Computed values

- SnTe (tin(II) telluride) [Pnma, No. 62], Co atom occupying a Sn lattice site (Co_{Sn}): r²SCAN+rVV10 with HSE06 band edges N_unpaired (q = 0) 3, N_unpaired (q = -1) 2